DFT results

PrNi12B6 [Cmc21, orthorhombic] / r2SCAN meta-GGA (remark: 4f moments left out) / total magnetic moment per formula unit: 0.00 μB
CuTe5 [Cmcm, orthorhombic] / r2SCAN+rVV10 / total magnetic moment per formula unit: 0.00 μB
YTiSe [P4/nmm] / rSCAN (remark: another spin order may be lower) / total magnetic moment per formula unit: 0.82 μB
NbFe3 [Pm-3m, cubic] / r2SCAN meta-GGA (remark: another spin order may be lower) / total magnetic moment per formula unit: 4.82 μB
Ti5Nb2O14 [Cmmm, orthorhombic] / HSEsol (remark: the magnetic order is undecided) / total magnetic moment per formula unit: 0.00 μB
SnGeSe2 [R3m, rhombohedral] / HSE06 hybrid DFT / total magnetic moment per formula unit: 0.00 μB
MgHgGe2P4 [I-4, tetragonal] / r2SCANh / total magnetic moment per formula unit: 0.00 μB
FeCoB [Ima2, orthorhombic] / r2SCAN meta-GGA / total magnetic moment per formula unit: 3.7 μB
FeNO4 [C2, monoclinic] / LC-ωPBE / total magnetic moment per formula unit: 0.00 μB
La4Co2Ag [Cmcm] / r2SCAN meta-GGA / total magnetic moment per formula unit: 0.00 μB
Sb2TeS2 [R3m, rhombohedral] / vdW-DF3-opt2 / total magnetic moment per formula unit: 0.00 μB
Na2AuF5 [Immm, orthorhombic] / r2SCAN meta-GGA / total magnetic moment per formula unit: 0.00 μB